{"formula": "Ba2NiPdO5", "sg": "Pmma, #51", "xc": "r2SCAN+U", "D_calc [g/cc]": 6.21}
{"formula": "MnNi5Ga4", "sg": "P4/mmm, #123", "xc": "DFT-PBEsol", "D_calc [g/cc]": 8.804, "nearest-neighbor distance averaged over all atoms [angstrom]": 2.480, "cell length a [angstrom]": 2.896, "length of lattice vector c [angstrom]": 14.11, "average Ni-site bond length (first coordination sphere) [angstrom]": 2.575}
{"formula": "Ca4MnO5", "sg": "I4/m, #87", "xc": "r2SCAN+U", "D_calc [g/cc]": 3.72, "formation energy ΔEcp relative to the most competing phases [meV/atom]": 16}
{"formula": "NdScNpO6", "sg": "P-31c, #163", "xc": "DFT-r2SCAN", "remark": "4f levels left out", "D_calc [g/cc]": 6.61, "net magnetic moment excluding 4f moments [μB per formula unit]": 1}
{"formula": "RuPtGa2", "sg": "Fm-3m, #225", "xc": "DFT-r2SCAN", "D_calc [g/cc]": 12.93, "nearest-neighbor distance averaged over all atoms [angstrom]": 2.629, "cell length a [angstrom]": 6.071, "mean bond length between the Pt site and its 8 nearest neighbours [angstrom]": 2.629}
{"formula": "amorphous As27Sb23Se50", "xc": "r2SCAN+rVV10", "remark": "a learned potential made the glass", "material density [g/cc]": 4.974, "Young's modulus [GPa]": 19.008, "average coordination number": 2.573, "average bond length d_avg [angstrom]": 2.561, "formation energy per atom [eV atom⁻¹]": -0.085}
{"formula": "glassy As39Ge24Se18Te19", "xc": "r2SCAN+rVV10", "remark": "a learned potential made the glass", "material density [g/cc]": 4.929, "Young's modulus [GPa]": 25.6, "average coordination number": 2.88, "average bond length d_avg [angstrom]": 2.514, "formation energy per atom [eV atom⁻¹]": 0.0210}
{"formula": "Ce2Ni2Zn", "sg": "Immm, #71", "xc": "DFT-r2SCAN", "D_calc [g/cc]": 8.24, "formation energy ΔEcp relative to the most competing phases [meV/atom]": 72, "atomization energy per atom [eV atom⁻¹]": 4.06, "total DOS at the Fermi energy [per eV per atom]": 1.26}
{"formula": "Sc2HfC2", "sg": "R-3m, #166", "xc": "DFT-r2SCAN", "remark": "elastically unstable", "D_calc [g/cc]": 6.11}
{"formula": "Heusler Fe2GaV", "case": "-0.75% biaxial strain in the (001) plane", "xc": "DFT-r2SCAN", "D_calc [g/cc]": 8.578, "nearest-neighbor distance averaged over all atoms [angstrom]": 2.445, "shortest Ga nearest-neighbour distance [angstrom]": 2.445, "longest Ga–neighbour distance in the first coordination sphere [angstrom]": 2.445, "εzz (z normal to the (001) plane) [%]": 0.571}
{"formula": "NiP4O12", "sg": "P-1, #2", "xc": "r2SCAN+U", "D_calc [g/cc]": 2.74}
{"formula": "Y3C2", "sg": "R-3m", "xc": "DFT-r2SCAN", "D_calc [g/cc]": 4.49, "formation energy ΔEcp relative to the most competing phases [meV/atom]": 17, "atomization energy per atom [eV atom⁻¹]": 5.94, "total DOS at the Fermi energy [per eV per atom]": 0.26}
{"formula": "MoRuB", "sg": "Pmma", "xc": "DFT-r2SCAN", "D_calc [g/cc]": 10.00, "atomization energy per atom [eV atom⁻¹]": 6.33, "total DOS at the Fermi energy [per eV per atom]": 0.558}
{"formula": "Hf2Co7", "sg": "Fmmm, #69", "xc": "DFT-r2SCAN", "D_calc [g/cc]": 11}
{"formula": "Nb8CuNi3In12", "sg": "R-3m, #166", "xc": "DFT-r2SCAN", "D_calc [g/cc]": 8.929, "nearest-neighbor distance averaged over all atoms [angstrom]": 2.667, "cell length a [angstrom]": 11.17, "length of lattice vector c [angstrom]": 12.19, "average In-site bond length (first coordination sphere) [angstrom]": 2.858}
{"formula": "glassy Al0.59Li0.34Si0.07O1.195", "xc": "r2SCAN+rVV10", "remark": "a learned potential made the glass", "material density [g/cc]": 2.63}
{"formula": "glassy Hf0.57Nb0.23Ti0.2O2.115", "xc": "r2SCAN+rVV10", "remark": "a learned potential made the glass", "material density [g/cc]": 7.16}
{"formula": "SrMnN2", "sg": "I-42d, #122", "xc": "DFT-r2SCAN", "D_calc [g/cc]": 5.01, "formation energy ΔEcp relative to the most competing phases [meV/atom]": 134, "atomization energy per atom [eV atom⁻¹]": 4.36, "total DOS at the Fermi energy [per eV per atom]": 0.16}
{"formula": "NiIr", "sg": "I4_1/amd, #141", "xc": "DFT-r2SCAN", "D_calc [g/cc]": 16.83, "formation energy ΔEcp relative to the most competing phases [meV/atom]": -16, "atomization energy per atom [eV atom⁻¹]": 5.91, "total DOS at the Fermi energy [per eV per atom]": 0.98}
{"formula": "Au2Sb2TeSe", "sg": "Cc, #9", "xc": "r2SCAN+rVV10", "D_calc [g/cc]": 8.98, "atomization energy per atom [eV atom⁻¹]": 3.17}
{"formula": "BaY2Te4", "sg": "Pnma, #62", "xc": "DFT-r2SCAN", "D_calc [g/cc]": 5.44, "formation energy ΔEcp relative to the most competing phases [meV/atom]": -33, "atomization energy per atom [eV atom⁻¹]": 4.62}
{"formula": "iron trifluoride (FeF3)", "sg": "Cmcm, #63", "xc": "r2SCAN+U", "D_calc [g/cc]": 3.51, "formation energy ΔEcp relative to the most competing phases [meV/atom]": 165, "experimental value": "FeF3 (hexagonal): density = 3.52 g/cm³"}
{"formula": "glassy Si0.65Al0.35O1.825", "xc": "a learned potential", "mass density ρm [g/cc]": 2.350, "number density of atoms [atoms/nm³]": 70.275, "cation coordination number (average)": 4.069}
{"formula": "PrGaTe2", "sg": "P2_1/m, #11", "xc": "DFT-r2SCAN", "D_calc [g/cc]": 6.62, "formation energy ΔEcp relative to the most competing phases [meV/atom]": 40}